Simulation summary

According to r²SCAN+U, Mn1 O6 Ru2 in P4_2/mnm, tetragonal has a volume of the conventional unit cell (18 atoms) of 185.6 Å³.
According to EAM (force field), FeCo3 in Cmmm has a unit-cell volume (Z = 2) of 89.73 Å³ and a volume per atom of 11.22 Å³.
According to r2SCAN meta-GGA, chalcopyrite-ordered InGaAs2 has a unit cell volume of 407.5 Å³, a number of formula units Z of 4 and a volume per atom of 25.47 Å³.
At the r2SCAN meta-GGA level, Al4 Rh1 Si2 Sr1 in P4/mmm, tetragonal shows a volume of the unit cell (Z = 1) of 146.9 Å³ and a volume per atom of 18.36 Å³.
At the rigid-ion Morse (force field) level, Cu1 Fe1 O3 Sr1 in Amm2, orthorhombic (remark: doubtful: it relaxed to a cell whose proportions differ from the given one's by over 8%) shows a cell volume (Z = 2) of 151.6 Å³.
At the PET-OMat-S (machine-learned potential) level, As3 In4 Sb1 in P-43m, cubic shows a conventional cell volume (8 atoms) of 250.8 Å³ and a volume per atom of 31.35 Å³.
According to r²SCAN+rVV10, C6 Ca2 Zn1 in P-3m1, trigonal has a conventional cell volume (Z = 1) of 129.3 Å³.
According to r2SCAN meta-GGA, N5 Ti3 Zr2 in C2/m, monoclinic has a unit cell volume of 212.2 Å³ and a number of formula units Z of 2.
At the r2SCAN meta-GGA level, CuAg2SnTe4 in I-42m shows a cell volume (16 atoms) of 494.2 Å³.
According to DFT (PBEsol), Mo1 Nb3 Ta2 in P-3m1, trigonal has a cell volume of 102.5 Å³ and a number of atoms in the cell of 6.
At the GAM level, In2 Se1 Te1 in R-3m, rhombohedral shows a unit cell volume (hexagonal axes) of 380.0 Å³ and a number of formula units Z of 3.
According to DFT (PBEsol), F1 H4 K5 in R-3m, rhombohedral has a unit cell volume (hexagonal axes) of 634.2 Å³ and a number of formula units Z of 3.
According to r2SCAN meta-GGA, B1 Na1 O2 in P6_3/m, hexagonal has a unit cell volume of 312.0 Å³, a number of atoms in the cell of 24 and a volume per atom of 13.00 Å³.
At the r²SCAN+rVV10 level, Rh3InPb2 in P-6m2 shows a cell volume V (6 atoms) of 121.2 Å³.
According to DFT (PBEsol), C1 Sc2 Sr4 in I4_1/amd, tetragonal has a conventional cell volume (Z = 4) of 965.3 Å³ and a volume per atom of 34.48 Å³.
At the DFT (PBEsol) level, Co1 Rh1 Sc1 Si2 in I-4m2, tetragonal shows a volume of the conventional unit cell of 142.8 Å³, a number of atoms in the cell of 10 and a volume per atom of 14.28 Å³.